First-principles data

According to r2SCAN+U+rVV10 shifted to the HSE06 gap, Cs3VCl7 in P4/mbm, No. 127 has a computed offset of the absorption onset above the band gap of 0.23 eV, an energy at which direct absorption first reaches 10 per micrometre of 2.80 eV, an α at 589 nm (direct transitions only) of 0.14 per μm and a limiting efficiency of a 0.5-micrometre-thick solar cell based on the direct absorption spectrum of 14.5 %.
At the r2SCAN shifted to the HSE06 gap level, Ca2AuN in R-3m shows a computed offset of the absorption onset above the band gap of 0.13 eV, an energy at which direct absorption first reaches 10 per micrometre of 1.85 eV, an α at 589 nm (direct transitions only) of 21 per μm and a limiting efficiency of a 0.5-micrometre-thick solar cell based on the direct absorption spectrum of 28.9 %.
According to r2SCAN+U+rVV10 shifted to the HSE06 gap, NiFe2I6Br2 in P-3, No. 147 has a computed offset of the absorption onset above the band gap of 0.38 eV, an energy at which direct absorption first reaches 10 per micrometre of 2.28 eV, an α at 589 nm (direct transitions only) of 0.00 per μm and a limiting efficiency of a 0.5-micrometre-thick solar cell based on the direct absorption spectrum of 15.0 %.
According to r2SCAN+U shifted to the HSE06 gap, CeCrSbO6 in P-31c, No. 163 has a computed offset of the absorption onset above the band gap of 0.26 eV, an energy at which direct absorption first reaches 10 per micrometre of 2.99 eV, an α at 589 nm (direct transitions only) of 0.00 per μm and a limiting efficiency of a 0.5-micrometre-thick solar cell based on the direct absorption spectrum of 6.8 %.
At the r2SCAN+U shifted to the HSE06 gap level, Ac3AgCo2O9 in Cc, No. 9 shows a computed offset of the absorption onset above the band gap of 0.09 eV, an energy at which direct absorption first reaches 10 per micrometre of 2.00 eV, an α at 589 nm (direct transitions only) of 18 per μm and a limiting efficiency of a 0.5-micrometre-thick solar cell based on the direct absorption spectrum of 28.0 %.
At the r2SCAN+rVV10 shifted to the HSE06 gap level, Bi2CuInSe5 in Cmc21 shows a computed offset of the absorption onset above the band gap of 0.49 eV, an energy at which direct absorption first reaches 10 per micrometre of 1.86 eV, an α at 589 nm (direct transitions only) of 25 per μm and a limiting efficiency of a 0.5-micrometre-thick solar cell based on the direct absorption spectrum of 18.2 %.
According to r2SCAN shifted to the HSE06 gap, CeCrN2H in P4/mmm has a computed offset of the absorption onset above the band gap of 0.00 eV, an energy at which direct absorption first reaches 10 per micrometre of 1.55 eV, an α at 589 nm (direct transitions only) of 42 per μm and a limiting efficiency of a 0.5-micrometre-thick solar cell based on the direct absorption spectrum of 33.0 %.
According to r2SCAN+rVV10 shifted to the HSE06 gap, Cs3LaTb2Te6 in C2/m (remark: 4f levels left out) has a computed offset of the absorption onset above the band gap of 0.71 eV, an energy at which direct absorption first reaches 10 per micrometre of 2.83 eV, an α at 589 nm (direct transitions only) of 0.00 per μm and a limiting efficiency of a 0.5-micrometre-thick solar cell based on the direct absorption spectrum of 6.3 %.
According to r2SCAN+rVV10 shifted to the HSE06 gap, CuAsCl in R-3m, No. 166 has a computed offset of the absorption onset above the band gap of 0.26 eV, an energy at which direct absorption first reaches 10 per micrometre of 1.66 eV, an α at 589 nm (direct transitions only) of 18 per μm and a limiting efficiency of a 0.5-micrometre-thick solar cell based on the direct absorption spectrum of 22.3 %.
At the r2SCAN shifted to the HSE06 gap level, Ag2In2GeO6 in C2/m shows a computed offset of the absorption onset above the band gap of 1.51 eV, an energy at which direct absorption first reaches 10 per micrometre of 4.55 eV, an α at 589 nm (direct transitions only) of 0.00 per μm and a limiting efficiency of a 0.5-micrometre-thick solar cell based on the direct absorption spectrum of 1.2 %.
At the r2SCAN+U+rVV10 shifted to the HSE06 gap level, NaAgFeBr5 in C2/c, No. 15 shows a computed offset of the absorption onset above the band gap of 0.01 eV, an energy at which direct absorption first reaches 10 per micrometre of 1.66 eV, an α at 589 nm (direct transitions only) of 9.5 per μm and a limiting efficiency of a 0.5-micrometre-thick solar cell based on the direct absorption spectrum of 30.0 %.
According to r2SCAN+rVV10 shifted to the HSE06 gap, Bi4MgTe7 in P-3m1, No. 164 has a computed offset of the absorption onset above the band gap of 0.26 eV, an energy at which direct absorption first reaches 10 per micrometre of 1.58 eV, an α at 589 nm (direct transitions only) of 58 per μm and a limiting efficiency of a 0.5-micrometre-thick solar cell based on the direct absorption spectrum of 25.4 %.
According to r2SCAN shifted to the HSE06 gap + spin-orbit coupling, Bi2OS2 in C2/m, No. 12 has a computed offset of the absorption onset above the band gap of 0.13 eV, an energy at which direct absorption first reaches 10 per micrometre of 2.41 eV, an α at 589 nm (direct transitions only) of 5.3 per μm and a limiting efficiency of a 0.5-micrometre-thick solar cell based on the direct absorption spectrum of 26.7 %.
According to r2SCAN+rVV10 shifted to the HSE06 gap, C26H18I2N2Pd in P-1, No. 2 has a computed offset of the absorption onset above the band gap of 0.13 eV, an energy at which direct absorption first reaches 10 per micrometre of 2.82 eV, an α at 589 nm (direct transitions only) of 0.00 per μm and a limiting efficiency of a 0.5-micrometre-thick solar cell based on the direct absorption spectrum of 8.6 %.
At the r2SCAN+rVV10 shifted to the HSE06 gap level, HgMnGa4Se8 in C2 shows a computed offset of the absorption onset above the band gap of 0.05 eV, an energy at which direct absorption first reaches 10 per micrometre of 3.08 eV, an α at 589 nm (direct transitions only) of 0.00 per μm and a limiting efficiency of a 0.5-micrometre-thick solar cell based on the direct absorption spectrum of 17.6 %.
According to r2SCAN+rVV10 shifted to the HSE06 gap, CsRb3Te2 in P-4m2, No. 115 has a computed offset of the absorption onset above the band gap of 0.38 eV, an energy at which direct absorption first reaches 10 per micrometre of 3.49 eV, an α at 589 nm (direct transitions only) of 0.00 per μm and a limiting efficiency of a 0.5-micrometre-thick solar cell based on the direct absorption spectrum of 4.3 %.
At the r2SCAN+U shifted to the HSE06 gap level, NiAsO4 in I41md, No. 109 shows a computed offset of the absorption onset above the band gap of 0.19 eV, an energy at which direct absorption first reaches 10 per micrometre of 1.63 eV, an α at 589 nm (direct transitions only) of 30 per μm and a limiting efficiency of a 0.5-micrometre-thick solar cell based on the direct absorption spectrum of 26.5 %.
At the r2SCAN+rVV10 shifted to the HSE06 gap level, C10H18AgN3O6 in P-1, No. 2 shows a computed offset of the absorption onset above the band gap of 0.02 eV and a limiting efficiency of a 0.5-micrometre-thick solar cell based on the direct absorption spectrum of 19.9 %.
According to r2SCAN shifted to the HSE06 gap, NaNpTe2O8 in P-1, No. 2 has a computed offset of the absorption onset above the band gap of 0.19 eV, an energy at which direct absorption first reaches 10 per micrometre of 2.84 eV, an α at 589 nm (direct transitions only) of 0.00 per μm and a limiting efficiency of a 0.5-micrometre-thick solar cell based on the direct absorption spectrum of 11.8 %.
At the r2SCAN shifted to the HSE06 gap level, RbV5S8 in Cm, No. 8 shows a computed offset of the absorption onset above the band gap of 0.10 eV, an energy at which direct absorption first reaches 10 per micrometre of 1.68 eV, an α at 589 nm (direct transitions only) of 32 per μm and a limiting efficiency of a 0.5-micrometre-thick solar cell based on the direct absorption spectrum of 29.3 %.
According to r2SCAN shifted to the HSE06 gap, GdMg2MnH8 in P-3m1, No. 164 has a computed offset of the absorption onset above the band gap of 0.65 eV, an energy at which direct absorption first reaches 10 per micrometre of 2.90 eV, an α at 589 nm (direct transitions only) of 0.00 per μm and a limiting efficiency of a 0.5-micrometre-thick solar cell based on the direct absorption spectrum of 9.7 %.
At the r2SCAN shifted to the HSE06 gap level, ScCrN2 in R-3m, No. 166 shows a computed offset of the absorption onset above the band gap of 0.05 eV, an energy at which direct absorption first reaches 10 per micrometre of 2.80 eV, an α at 589 nm (direct transitions only) of 0.00 per μm and a limiting efficiency of a 0.5-micrometre-thick solar cell based on the direct absorption spectrum of 11.8 %.
At the r2SCAN shifted to the HSE06 gap level, BaHfOS2 in P4/mmm, No. 123 shows a computed offset of the absorption onset above the band gap of 0.19 eV, an energy at which direct absorption first reaches 10 per micrometre of 3.20 eV, an α at 589 nm (direct transitions only) of 0.00 per μm and a limiting efficiency of a 0.5-micrometre-thick solar cell based on the direct absorption spectrum of 15.7 %.
At the r2SCAN+rVV10 shifted to the HSE06 gap level, Mo2SeS3 in P-6m2, No. 187 shows a computed offset of the absorption onset above the band gap of 0.69 eV, an energy at which direct absorption first reaches 10 per micrometre of 2.06 eV, an α at 589 nm (direct transitions only) of 11 per μm and a limiting efficiency of a 0.5-micrometre-thick solar cell based on the direct absorption spectrum of 14.9 %.
According to r2SCAN shifted to the HSE06 gap, Rb3AgSi4 in Pmmn, No. 59 has a computed offset of the absorption onset above the band gap of 0.22 eV, an energy at which direct absorption first reaches 10 per micrometre of 2.06 eV and a limiting efficiency of a 0.5-micrometre-thick solar cell based on the direct absorption spectrum of 20.6 %.
At the r2SCAN+rVV10 shifted to the HSE06 gap level, Tl5Nb2S4Br9 in Immm, No. 71 shows a computed offset of the absorption onset above the band gap of 0.49 eV, an energy at which direct absorption first reaches 10 per micrometre of 3.65 eV, an α at 589 nm (direct transitions only) of 0.00 per μm and a limiting efficiency of a 0.5-micrometre-thick solar cell based on the direct absorption spectrum of 4.2 %.
At the r2SCAN shifted to the HSE06 gap level, Sr2BiAmO6 in P21/c, No. 14 shows a computed offset of the absorption onset above the band gap of 0.19 eV, an energy at which direct absorption first reaches 10 per micrometre of 1.77 eV, an α at 589 nm (direct transitions only) of 33 per μm and a limiting efficiency of a 0.5-micrometre-thick solar cell based on the direct absorption spectrum of 24.9 %.
According to r2SCAN+rVV10 shifted to the HSE06 gap, Fr4OsO4 in I4/m, No. 87 has a computed offset of the absorption onset above the band gap of 0.67 eV, an energy at which direct absorption first reaches 10 per micrometre of 2.88 eV, an α at 589 nm (direct transitions only) of 0.00 per μm and a limiting efficiency of a 0.5-micrometre-thick solar cell based on the direct absorption spectrum of 3.3 %.
At the r2SCAN shifted to the HSE06 gap level, KEu(CO3)2 in C2/c shows a computed offset of the absorption onset above the band gap of 0.00 eV, an energy at which direct absorption first reaches 10 per micrometre of 2.81 eV, an α at 589 nm (direct transitions only) of 0.00 per μm and a limiting efficiency of a 0.5-micrometre-thick solar cell based on the direct absorption spectrum of 8.2 %.
According to r2SCAN shifted to the HSE06 gap + spin-orbit coupling, K5PPo in P4/mmm, No. 123 has a computed offset of the absorption onset above the band gap of 0.19 eV, an energy at which direct absorption first reaches 10 per micrometre of 2.20 eV, an α at 589 nm (direct transitions only) of 8.8 per μm and a limiting efficiency of a 0.5-micrometre-thick solar cell based on the direct absorption spectrum of 21.8 %.
According to r2SCAN shifted to the HSE06 gap, Cs2LaPu3O12 in C2/m, No. 12 has a computed offset of the absorption onset above the band gap of 0.24 eV, an energy at which direct absorption first reaches 10 per micrometre of 3.13 eV, an α at 589 nm (direct transitions only) of 0.00 per μm and a limiting efficiency of a 0.5-micrometre-thick solar cell based on the direct absorption spectrum of 7.7 %.
At the r2SCAN+rVV10 shifted to the HSE06 gap level, PbSnI4 in C2/m shows a computed offset of the absorption onset above the band gap of 0.28 eV, an energy at which direct absorption first reaches 10 per micrometre of 3.30 eV, an α at 589 nm (direct transitions only) of 0.00 per μm and a limiting efficiency of a 0.5-micrometre-thick solar cell based on the direct absorption spectrum of 7.6 %.